Simulation summary

Task: estimate the HSE06 result for a Mg vacancy in tetragonal MgSrSbF (space group P4/nmm, no. 129) (remark: further charges may be stable).
Answer: transition level (0/2+) above Ev 0.20 eV, transition level (0/2+) below Ec 1.48 eV, transition level (2−/0) above Ev 0.41 eV and transition level (2−/0) below Ec 1.27 eV